- Rh₂Lu Laves phase: DFT (r2SCAN) intraband plasma frequency 3.85 eV, rms band velocity at the Fermi level 4.42 ×10⁵ m/s, ρ0 × λ 15.3 ×10⁻¹⁶ Ω m²
- Sn₄AuAg (space group P2/m): DFT (r2SCAN) intraband plasma frequency 7.08 eV, rms band velocity at the Fermi level 10.6 ×10⁵ m/s, ρ0 × λ 11.0 ×10⁻¹⁶ Ω m², lowest plasma frequency ωp 6.61 eV, max. plasma freq. 7.50 eV, best-axis ρλ 10.1 ×10⁻¹⁶ Ω m²